DFT results

compound  space group  case  theory  remark  result
IrPdAs  P4/nmm  -  r²SCAN  -  density of states at the Fermi level 0.13 per eV per atom
Ta5RuPt4  P4/mmm  -  r²SCAN  -  Bader volume averaged over Ta sites 13.5 Å^3; Bader volume averaged over Ru sites 16.8 Å^3; Bader volume averaged over Pt sites 19.1 Å^3
MgNb2C  R-3m  -  r²SCAN  -  formation energy per atom -0.35 eV/atom
PbGe3  R3m  -  vdW-DF3-opt2  doubtful: it includes the strain energy of another functional's geometry  formation energy per atom 0.20 eV/atom
ZrCo3Ga2  P-3m1  -  r²SCAN  -  maximum local moment m_max 1.21 μB; J_s 0.00 T; spin polarization ratio at the Fermi energy (absolute value) 0.00 %; E(lowest non-FM order) − E(FM) -41 meV per magnetic atom
CrSiS3  R-3  -  r2SCAN+rVV10  -  effective mass of holes in the a–b plane 4.8 mₑ; hole effective mass along the c axis 4.0 mₑ
TlTaV2O8  Pnma  -  r²SCAN  -  number of 6s electrons per thallium atom in filled states 1.9; centre of gravity of the occupied Tl 6s states with respect to the top of the valence band -1.82 eV; number of 6p electrons per thallium atom in filled states 0.4; centre of gravity of the occupied Tl 6p states with respect to the top of the valence band -2.25 eV; number of 5d electrons per tantalum atom in filled states 2.3; centre of gravity of the occupied Ta 5d states with respect to the top of the valence band -3.76 eV
SrNiSn3  I4mm  (213) surface, no spin  r²SCAN  -  E_surf 0.73 J m-2
Be2SnGeP4  I-4  at 600 K  r²SCAN  -  3rd-order/2nd-order force ratio in percent for thermal displacements with classical statistics 21; 4ph percentage of the scattering rate of heat-carrying modes 12; percentage contribution of tunneling to thermal conductivity 1
Zr3Te2  I4/mmm  -  r2SCAN+rVV10  -  minimum zirconium–tellurium bond distance d_min 2.93 Å
Ba3Ge4P6  P21/m  -  r2SCAN+rVV10  -  rate of change of the band gap with pressure -22.4 meV/GPa; theoretical dE_g/d ln V 1.14 eV; theoretical direct-gap volume deformation potential a_V 1.19 eV; bulk modulus of elasticity 50.9 GPa
BaSrCe2O6  Pmc21  wavelength: 248, thickness: 2000, diameter: 50, bias: 3, gap: HSE06, bands: semilocal  AMSET (on r2SCAN's bands)  -  μ_e in the photodiode 0.2 cm² V⁻¹ s⁻¹; hole mobility in the photodiode 5.4 cm² V⁻¹ s⁻¹
Sb2As  P-3m1  -  r²SCAN  -  bulk modulus B 35 GPa
RhTiTe4  C2/m  -  r2SCAN+rVV10  -  reflectivity at 450 nm 48 %; reflectivity at 550 nm 42 %; reflectivity at 633 nm 45 %; reflectivity at 650 nm 45 %
ScAl  P4  -  r²SCAN  the magnetic order is undecided  maximum local moment m_max 0.61 μB; J_s 0.02 T; spin polarization ratio at the Fermi energy (absolute value) 10 %
Fe2Ga2AlN5  I-4m2  -  r²SCAN  -  maximum local moment m_max 3.28 μB; J_s 0.00 T; E(lowest non-FM order) − E(FM) -681 meV per magnetic atom